At the r2SCAN level, Y₂Te₅ in P4/nmm, No. 129 shows a volume of the conventional unit cell (Z = 2) of 433.6 Å³. According to PET-OMat-S (machine-learned potential), L12 PtCo₃ has a cell volume V of 48.69 Å³ and a number of formula units Z of 1. According to GFN1-xTB (tight binding), SiGe15 in P3m1 has a volume of the unit cell of 386.8 Å³, a number of formula units Z of 1 and a volume per atom of 24.18 Å³. According to AM05, TaNi in P4/nmm has a unit cell volume of 56.09 Å³ and a number of formula units Z of 2. At the PBEsol level, CsCl-type ruthenium monosilicide in Pm-3m, No. 221 shows a unit cell volume (2 atoms) of 24.95 Å³. According to PET-MAD-S 1.6 (machine-learned potential), Hf₄AlGa in P4/nbm, No. 125 has a unit cell volume of 238.6 Å³ and a number of formula units Z of 2. According to r2SCAN, Y3Rh2NiIn3 in P-62m has a unit cell volume (Z = 1) of 185.9 Å³. According to LDA, SnCdSeTe in R3m, No. 160 has a unit cell volume (hexagonal axes, Z = 3) of 312.6 Å³. According to PET-OMAD-S (machine-learned potential), B₂CS in I-42d, No. 122 has a cell volume V of 139.2 Å³, a number of formula units Z of 4 and a volume per atom of 8.697 Å³. At the r2SCAN level, Mg26O25 in R-3 shows a unit cell volume (hexagonal axes) of 1457 Å³ and a number of atoms in the cell of 153. According to MS0, InAl₂GaAs₂Sb₂ in Pm, No. 6 has a volume of the unit cell (8 atoms) of 219.0 Å³. According to r2SCAN, Hf₃TiO₈ in Immm, No. 71 has a volume of the conventional unit cell (24 atoms) of 288.4 Å³ and a volume per atom of 12.02 Å³.